Computed values

Compound, Symmetry, Case, Theory, Result
KTh₂V₃O₁₂, "C2/c, no. 15", -, DFT-r2SCAN, theoretical SOC-corrected minimum direct gap 3.77 eV
K₃PdSc₂O₆, "C2/m, no. 12", -, DFT-r2SCAN, convex hull distance ΔE_hull 51 meV atom⁻¹; cohesive energy E_c 4.95 eV/atom; density 4.18 g/cm3
CdGe₂O₅, "P-1, no. 2", at 600 K, DFT-r2SCAN, 50% quantile of the κ_L-weighted phonon frequency distribution for a 100 nm grain size 87 1/cm; 90% quantile of the κ_L-weighted phonon frequency distribution for a 100 nm grain size 385 1/cm
CaAlO2, Pbam, -, DFT-r2SCAN, density 3.12 g/cm3; energy above the lowest-energy combination of other phases 144 meV atom⁻¹; cohesive energy E_c 5.72 eV/atom